Formula & Space group & Functional & Remark & Result \\
\hline
(ZrO2)0.519(HfO2)0.32(Y2O3)0.105(TiO2)0.055 glass & - & r2SCAN+rVV10 & a learned potential made the glass & vibrational entropy at 300 K 2.35 k_B per atom; zero-point energy 67.1 meV/atom \\
Cs3Fe2Br9 & P6_3/mmc & r2SCAN+U+rVV10 & - & vibrational entropy (50 K) 147 J/(mol K); vibrational entropy (100 K) 319 J/(mol K); vibrational entropy (200 K) 535 J/(mol K); vibrational entropy (298 K) 669 J/(mol K); vibrational entropy (600 K) 910 J/(mol K); vibrational entropy (1000 K) 1088 J/(mol K) \\
La8NTe3S3 & R-3m & r2SCAN+rVV10 & - & energy above hull 78 meV/atom; cohesive energy 5.56 eV/atom; states at Fermi level 0.33 per eV per atom; unenhanced Sommerfeld coefficient 11.7 mJ/(mol K²); density 5.89 g/cm³; formation energy with spin-orbit coupling -1.868 eV/atom \\
ScPt7 & Fm-3m & r2SCAN, harmonic, at constant volume & - & harmonic heat capacity at 298 K by r2SCAN 192.8 J/(mol K) \\